Calculated properties

According to r²SCAN+rVV10, Ag$_{6}$Mo$_{10}$O$_{33}$ (P$\bar{1}$, no. 2) has a total spin moment per formula unit of 0.00 μB.
According to HSE03, Co$_{2}$LiO$_{4}$ (Imma, no. 74) has a total spin moment per formula unit of 0.00 μB.
According to HSE12s, CoMn$_{2}$S$_{6}$ (C2/m, no. 12) (remark: another spin order may be lower) has a total spin moment per formula unit of 5.03 μB.
At the DFT (r2SCAN) level, zinc chromate (Cmcm, no. 63) shows a total spin moment per formula unit of 0.00 μB.
According to hybrid DFT (HSE06), Ca$_{2}$EuIn$_{3}$La$_{3}$Zn$_{3}$ (Imm2, no. 44) (remark: another spin order may be lower) has a total spin moment per formula unit of 7.19 μB.